Simulation summary

Ir4CoV5 in P4/mmm; r2SCAN + spin-orbit coupling; orbital moments (spins along c, Co): 0.046 μB; orbital moments (spins along a, Co): 0.044 μB
HgMoO4 (mercury(II) molybdate) in Cmcm; r2SCAN+U; shear modulus: 8 GPa; Young's modulus: 22 GPa
Ruddlesden-Popper Cu2K3F7, (101) surface, top layer half a plane of F, then CuF, F and K; DFT-r2SCAN; work function: 5.37 eV
AlGaSc in Pnma; DFT-r2SCAN; interband ε2 (0.5 eV): 42; interband ε2 (0.75 eV): 41; interband ε2 (1 eV): 34; interband ε2 (1.25 eV): 29; interband ε2 (1.5 eV): 24; interband ε2 (2 eV): 21